First-principles data

formula, symmetry, theory, remark, result
monoclinic CuSbBO5, C2/c, HSE06, -, calculated energy gap 3.61 eV
GdB6 contact to InGaP2(001), -, r²SCAN with HSE06 band edges, this method failed its lab check; 4f levels left out, Schottky barrier height for electrons 0.50 eV; Schottky barrier height for holes 1.23 eV
alpha-tin(II) sulfide, Pnma, rev-vdW-DF2, -, "exfoliation energy 31.0 meV Å⁻²; IP of the freestanding monolayer 4.79 eV; net magnetic moment per unit area of a freestanding monolayer 0 μB per nm²; calculated monolayer E_g,dir − E_g 0.03 eV; calculated band gap shift of the free-standing single layer relative to the bulk 0.66 eV"
BaO6H4, P1, r²SCAN + spin-orbit coupling, -, spin splitting ΔE_VB 8 meV; spin splitting Δ_CB 0.00 meV